Task: estimate the r²SCAN+rVV10 shifted to the HSE06 gap result for Rb₄Cl₃F (space group Cmmm).
Answer: direct optical absorption onset E_onset at 1 μm⁻¹ 6.25 eV, theoretical energy difference ΔE (absorption onset minus band gap) 0.14 eV, direct optical absorption onset E_onset at 10 μm⁻¹ 7.34 eV, direct optical absorption coefficient α at λ = 589 nm 0.00 per μm and η_max of an ideal 0.5 μm thick solar cell (direct transitions only) 0.0 %

Q: What does r²SCAN+rVV10 shifted to the HSE06 gap give for C₂H₈Cl₅Hg₂N (space group P2₁/c)?
A: The direct optical absorption onset E_onset at 1 μm⁻¹ is 4.12 eV, the theoretical energy difference ΔE (absorption onset minus band gap) is 0.34 eV, the direct optical absorption onset E_onset at 10 μm⁻¹ is 4.81 eV, the direct optical absorption coefficient α at λ = 589 nm is 0.00 per μm and the η_max of an ideal 0.5 μm thick solar cell (direct transitions only) is 0.0 %.

Task: estimate the r²SCAN+rVV10 shifted to the HSE06 gap result for SrBi₂O(BO₃)₂ (space group P6₃/m).
Answer: direct optical absorption onset E_onset at 1 μm⁻¹ 4.07 eV, theoretical energy difference ΔE (absorption onset minus band gap) 0.15 eV, direct optical absorption onset E_onset at 10 μm⁻¹ 4.08 eV, direct optical absorption coefficient α at λ = 589 nm 0.00 per μm and η_max of an ideal 0.5 μm thick solar cell (direct transitions only) 0.0 %

Q: What does r²SCAN shifted to the HSE06 gap give for CdAlBO₄ (space group I4̄)?
A: The direct optical absorption onset E_onset at 1 μm⁻¹ is 5.41 eV, the theoretical energy difference ΔE (absorption onset minus band gap) is 0.56 eV, the direct optical absorption onset E_onset at 10 μm⁻¹ is 6.16 eV, the direct optical absorption coefficient α at λ = 589 nm is 0.00 per μm and the η_max of an ideal 0.5 μm thick solar cell (direct transitions only) is 0.0 %.

Task: estimate the r²SCAN+U shifted to the HSE06 gap result for the magnesium nickel vanadium oxide Mg₁₄NiVO₁₆ (space group P4/mmm).
Answer: direct optical absorption onset E_onset at 1 μm⁻¹ 2.90 eV, theoretical energy difference ΔE (absorption onset minus band gap) 0.08 eV, direct optical absorption onset E_onset at 10 μm⁻¹ 5.59 eV, direct optical absorption coefficient α at λ = 589 nm 0.00 per μm and η_max of an ideal 0.5 μm thick solar cell (direct transitions only) 0.8 %

Task: estimate the r²SCAN+rVV10 shifted to the HSE06 gap result for arsenic oxide trifluoride (AsOF₃) (space group P1).
Answer: direct optical absorption onset E_onset at 1 μm⁻¹ 6.08 eV, theoretical energy difference ΔE (absorption onset minus band gap) 0.18 eV, direct optical absorption onset E_onset at 10 μm⁻¹ 6.87 eV, direct optical absorption coefficient α at λ = 589 nm 0.00 per μm and η_max of an ideal 0.5 μm thick solar cell (direct transitions only) 0.0 %

Task: estimate the r²SCAN shifted to the HSE06 gap result for Sr2ScRhO5 (space group Cmc21).
Answer: direct optical absorption onset E_onset at 1 μm⁻¹ 3.01 eV, theoretical energy difference ΔE (absorption onset minus band gap) 0.11 eV, direct optical absorption onset E_onset at 10 μm⁻¹ 3.88 eV, direct optical absorption coefficient α at λ = 589 nm 0.00 per μm and η_max of an ideal 0.5 μm thick solar cell (direct transitions only) 3.7 %

Task: estimate the r²SCAN+rVV10 shifted to the HSE06 gap result for K₂TeCl₄ (space group I4/mmm).
Answer: direct optical absorption onset E_onset at 1 μm⁻¹ 3.21 eV, theoretical energy difference ΔE (absorption onset minus band gap) 0.28 eV, direct optical absorption onset E_onset at 10 μm⁻¹ 4.66 eV, direct optical absorption coefficient α at λ = 589 nm 0.00 per μm and η_max of an ideal 0.5 μm thick solar cell (direct transitions only) 2.2 %

Task: estimate the r²SCAN+rVV10 shifted to the HSE06 gap result for C18H16N2O2S2 (space group P-1).
Answer: direct optical absorption onset E_onset at 1 μm⁻¹ 3.97 eV, theoretical energy difference ΔE (absorption onset minus band gap) 0.22 eV, direct optical absorption onset E_onset at 10 μm⁻¹ 4.09 eV, direct optical absorption coefficient α at λ = 589 nm 0.00 per μm and η_max of an ideal 0.5 μm thick solar cell (direct transitions only) 0.1 %

Task: estimate the r²SCAN shifted to the HSE06 gap result for Pb₂Pd(SeO₃)₂Cl₂ (space group P2₁/c).
Answer: direct optical absorption onset E_onset at 1 μm⁻¹ 3.27 eV, theoretical energy difference ΔE (absorption onset minus band gap) 0.25 eV, direct optical absorption onset E_onset at 10 μm⁻¹ 3.63 eV, direct optical absorption coefficient α at λ = 589 nm 0.00 per μm and η_max of an ideal 0.5 μm thick solar cell (direct transitions only) 2.2 %

Task: estimate the r²SCAN shifted to the HSE06 gap result for the strontium yttrium platinum oxide SrY₂PtO₆ (space group P2₁/c).
Answer: direct optical absorption onset E_onset at 1 μm⁻¹ 4.03 eV, theoretical energy difference ΔE (absorption onset minus band gap) 0.21 eV, direct optical absorption onset E_onset at 10 μm⁻¹ 4.30 eV, direct optical absorption coefficient α at λ = 589 nm 0.00 per μm and η_max of an ideal 0.5 μm thick solar cell (direct transitions only) 0.0 %

Task: estimate the r²SCAN+U+rVV10 shifted to the HSE06 gap result for Fe(NO₃)₃·5H₂O (space group P1̄).
Answer: direct optical absorption onset E_onset at 1 μm⁻¹ 3.41 eV, theoretical energy difference ΔE (absorption onset minus band gap) 0.03 eV, direct optical absorption onset E_onset at 10 μm⁻¹ 4.81 eV, direct optical absorption coefficient α at λ = 589 nm 0.00 per μm and η_max of an ideal 0.5 μm thick solar cell (direct transitions only) 1.1 %